Calculated properties

According to r²SCAN+rVV10, MnLa₂BaSe₅ in #140 (at 600 K) has a median free path (heat carriers) of 5.5 nm, a median speed (heat carriers) of 1.9 km/s and a median lifetime (heat carriers) of 3.1 ps.
According to PET-MAD-S 1.6 (machine-learned potential), chalcopyrite beryllium silicon nitride in #122 (+1% biaxial strain in the (110) plane) has an energy relative to the unstrained cell of 3.137 meV/atom and a mean in-plane stress, positive in tension of 5.758 GPa.
At the r²SCAN+rVV10 level, C₃H₁₀NI in #11 shows an energy above hull of 84 meV/atom, a cohesive energy of 3.76 eV/atom, a density of 2.07 g/cm³ and a formation energy with spin-orbit coupling of -0.242 eV/atom.
According to PBEsol, RhGdSi₃ in #107 has a resistivity at 300 K of 34.0 μΩ cm.
According to r2SCAN, Ru₆Nb₅Sc in #10 has a plasma frequency of 4.46 eV, a rms Fermi velocity of 3.91 ×10⁵ m/s, a resistivity times mean free path of 10.6 ×10⁻¹⁶ Ω m², a lowest plasma frequency of 3.82 eV, a highest plasma frequency of 4.96 eV and a resistivity times mean free path along best axis of 8.22 ×10⁻¹⁶ Ω m².
At the HSE06+D3(BJ) level, Al4TeSeS2 in R3m shows a bulk modulus of 37 GPa.
Measurements on B (phase not stated) find a Debye temperature of 1250 K (approximate value). According to r2SCAN, α-boron in #166 has a highest phonon frequency of 1190 cm-1, a mean phonon frequency of 713 cm-1, a Debye temperature of the mean phonon frequency of 1368 K, a widest phonon gap of 180 cm-1, a zero point energy of 132.7 meV/atom and an isochoric specific heat at 298 K of 0.991 J/(g K).
At the r²SCAN + spin-orbit coupling level, ScMn2Sn2 in I4/mmm shows an orbital moments (spins along c, Sc) of 0.004 μB.
At the r²SCAN+rVV10 with HSE06 band edges level, P63/mmc YCuO2(11-22) on F-43m AlSb(100) shows a valence offset (film less substrate) of -1.64 eV and a conduction offset (film less substrate) of 0.74 eV.
At the r2SCAN level, Pt₈Rh₂Fe in #12 shows a formation energy of -0.12 eV per atom.
At the r2SCAN level, AuCo₄Nb in #216 shows a states at Fermi level with spin-orbit coupling of 1.02 per eV per atom.
According to r2SCAN, Ga₄Cu₃PdSr₂ in #115 has a formation energy of -0.41 eV per atom.
According to r2SCAN, SnInCu₂ in #38 has a field gradient Vzz (In) of -4.19 ×10²¹ V/m², a field gradient's asymmetry (In) of 0.49, a quadrupole coupling size (In) of 78.3 MHz, a highest NQR line (In) of 12.8 MHz, a field gradient Vzz (Sn) of 5.21 ×10²¹ V/m² and a field gradient's asymmetry (Sn) of 0.67.
At the r2SCAN level, AgSO4 in I-4 shows a mean electron effective mass of 5.50 electron masses.
At the r²SCAN + spin-orbit coupling level, p-type conduction in HfP₂S₆ in #43 shows a Seebeck coefficient at 600 K (doping 1e+18 per cm³) of 727 μV/K, a Seebeck coefficient at 600 K (doping 1e+19 per cm³) of 529 μV/K, a Seebeck coefficient at 600 K (doping 1e+20 per cm³) of 330 μV/K and a Seebeck coefficient at 600 K (doping 1e+21 per cm³) of 130 μV/K.
At the TPSS level, Al₄AgCuIr₂ in #21 shows a density of states within about 0.2 eV of the Fermi level of 0.082 states/eV per atom.
According to r²SCAN+rVV10 with HSE06 band edges, a substitutional chromium impurity at the antimony site (Cr_Sb) in BiSb₃Se₆ in #11 (site 2e at 0.35 0.25 0.93, in the growth that favours it most) (remark: further charges may be stable) has a formation energy with Fermi level at valence band top (charge +2) of 0.55 eV, a formation energy with Fermi level at valence band top (charge 0) of 0.20 eV and a formation energy with Fermi level at valence band top (charge -1) of 1.14 eV.
According to HSE06, TiRb₆F₁₂ in #148 has a theoretical gap of one spin of 6.73 eV.
At the r²SCAN+rVV10 level, the MgWO₄(010)/Ag(111) interface (remark: this method failed a lab check: a work of adhesion's change between two substrates) shows a work of separation of 0.55 J/m², a work of adhesion (at most twice the metal's surface energy) of 0.55 J/m² and a contact angle of 124 degrees.
At the r2SCAN level, La2BeGa2O7 in P-421m shows a hole mass (in the ab plane) of 5.4 m_e and a hole mass (along c) of 8.4 m_e.
At the r²SCAN shifted to the HSE06 gap level, Na3CuO3 in P42/mnm shows a refractive index at 589 nm (across c) of 2.41 and a refractive index at 589 nm (along c) of 1.68.
According to r2SCAN, Sc₆O₅N in #12 has an interband ε2 (0.5 eV) of 106, an interband ε2 (0.75 eV) of 43, an interband ε2 (1 eV) of 14, an interband ε2 (1.25 eV) of 6.9, an interband ε2 (1.5 eV) of 4.1 and an interband ε2 (2 eV) of 1.9.
According to r²SCAN+rVV10, C₁₂H₂₆Cl₂N₂O₂ in #2 has a nearest neighbours (H–O) of 0.98 Å, a nearest neighbours (H–N) of 1.03 Å, a nearest neighbours (C–H) of 1.09 Å and a nearest neighbours (H–Cl) of 2.04 Å.
According to r2SCAN, Al₄CuZr₂ in #63 has a states at the Fermi level per eV per atom of its element (Zr 4d) of 1.06, a states at the Fermi level per eV per atom of its element (Cu 3d) of 0.14 and a states at the Fermi level per eV per atom of its element (Al 3p) of 0.18.